First-principles data

According to r2SCAN, BaScCuS$_{3}$ in Cmcm, #63 has a unit cell volume of 513.3 Å³ and a number of atoms in the cell of 24.
At the SevenNet-0 (machine-learned potential) level, HfZn$_{3}$Ga$_{3}$ in R$\bar{3}$m, #166 shows a cell volume (hexagonal axes) of 385.1 Å³, a number of atoms in the cell of 21 and a volume per atom of 18.34 Å³.
At the PET-OMat-S (machine-learned potential) level, Sr$_{2}$Pd$_{3}$ZnAl$_{2}$Ga$_{2}$ in I2$_{1}$2$_{1}$2$_{1}$, #24 shows a unit cell volume (40 atoms) of 825.7 Å³.
According to r²SCANh, Sr$_{24}$NbW$_{7}$O$_{48}$ in P$\bar{1}$, #2 has a volume of the conventional unit cell of 1142 Å³ and a number of formula units Z of 1.
According to PET-OMAD-S (machine-learned potential), Ag$_{2}$Ge$_{3}$ in P6$_{3}$/mmc, #194 has a cell volume V of 193.8 Å³ and a number of atoms in the cell of 10.
At the r2SCAN level, Sc$_{2}$Zn$_{3}$ in Cmcm, #63 shows a cell volume V of 358.6 Å³ and a number of atoms in the cell of 20.
At the r2SCAN level, Li$_{3}$DyS$_{3}$ in R$\bar{3}$, #148 shows a unit cell volume (hexagonal axes, 42 atoms) of 808.9 Å³.
According to MACE-MPA-0+D3(BJ) (machine-learned potential), TaOBr2I in C2/m has a cell volume V (20 atoms) of 551.5 Å³.
At the vdW-DF2 level, BaAg$_{2}$Sn$_{2}$ in Fmmm, #69 shows a unit cell volume (Z = 4) of 617.3 Å³.
According to PBEsol, B1 TaC has a unit cell volume of 87.53 Å³, a number of atoms in the cell of 8 and a volume per atom of 10.94 Å³.
At the HISS+SOC level, Cd$_{3}$In$_{2}$GaP$_{3}$Se$_{3}$ in Cm, #8 shows a unit-cell volume (Z = 2) of 614.7 Å³.
At the r2SCAN level, YInPbCl$_{6}$ in P312, #149 shows a unit cell volume of 300.5 Å³ and a number of formula units Z of 1.
According to PET-OMAD-S (machine-learned potential), BaSrTi$_{2}$O$_{6}$ in Fm$\bar{3}$m, #225 has a volume of the conventional unit cell of 487.2 Å³, a number of atoms in the cell of 40 and a volume per atom of 12.18 Å³.
At the PET-OMat-S (machine-learned potential) level, Rh$_{2}$Pt$_{2}$Cu$_{3}$ in C2/m, #12 shows a volume of the conventional unit cell of 192.1 Å³, a number of formula units Z of 2 and a volume per atom of 13.72 Å³.
According to PET-OMat-S (machine-learned potential), RuCoCuAl in P4mm, #99 has a conventional cell volume (4 atoms) of 49.68 Å³.
At the PET-OMat-S (machine-learned potential) level, B19 WIr in Pmma, #51 shows a unit cell volume of 60.76 Å³ and a number of formula units Z of 2.
According to PET-OMat-S (machine-learned potential), SrNiS$_{3}$ in P6$_{3}$/mmc, #194 has a conventional cell volume of 203.4 Å³, a number of atoms in the cell of 10 and a volume per atom of 20.34 Å³.
At the r²SCAN+rVV10 level, BaAuF6 in C2/m shows a unit-cell volume of 237.9 Å³, a number of formula units Z of 2 and a volume per atom of 14.87 Å³.
At the PBE level, LiF$_{5}$ in R3m, #160 shows a volume of the unit cell (hexagonal axes) of 266.6 Å³ and a number of atoms in the cell of 18.
According to r²SCAN+rVV10, K$_{3}$Cr$_{2}$VTe$_{6}$ in C2/m, #12 has a unit cell volume (24 atoms) of 698.6 Å³ and a volume per atom of 29.11 Å³.
At the SevenNet-0+D3(BJ) (machine-learned potential) level, HfSSe in P2/m shows a unit-cell volume (6 atoms) of 136.9 Å³ and a volume per atom of 22.82 Å³.
According to r2SCAN, Cu$_{2}$PdCo$_{4}$Ni in P4/mmm, #123 has a volume of the unit cell of 92.65 Å³ and a number of formula units Z of 1.
According to PBEsol, W$_{3}$Re in Immm, #71 has a conventional cell volume (Z = 2) of 123.6 Å³ and a volume per atom of 15.45 Å³.
According to r2SCAN, LiZnSb in F-43m has a cell volume of 255.2 Å³ and a number of formula units Z of 4.
According to PBE+D3(BJ), NiTe$_{2}$ in Pa$\bar{3}$, #205 has a volume of the unit cell (12 atoms) of 253.0 Å³.
According to PBEsol, CoNiAl$_{2}$ in Cmmm, #65 has a unit cell volume of 184.1 Å³ and a number of formula units Z of 4.
According to EAM (force field), D022 TaPd$_{3}$ in I4/mmm, #139 has a unit cell volume of 125.9 Å³ and a number of atoms in the cell of 8.
According to PET-OMat-S (machine-learned potential), VNb5N6 in P-6m2 has a unit-cell volume of 126.9 Å³, a number of atoms in the cell of 12 and a volume per atom of 10.58 Å³.
At the rev-vdW-DF2 level, Zr4S2Se5Te in P3m1 shows a cell volume of 299.9 Å³ and a number of formula units Z of 1.
According to MACE-MPA-0 (machine-learned potential), MoPd2 in R-3m has a conventional cell volume (hexagonal axes, Z = 3) of 136.9 Å³ and a volume per atom of 15.21 Å³.
At the r2SCAN level, Al$_{2}$O$_{3}$ in C2/m, #12 shows a unit cell volume of 213.6 Å³ and a number of formula units Z of 4.
According to r²SCAN+rVV10, C$_{20}$H$_{14}$N$_{2}$O$_{8}$ in P$\bar{1}$, #2 has a cell volume V of 407.4 Å³ and a number of formula units Z of 1.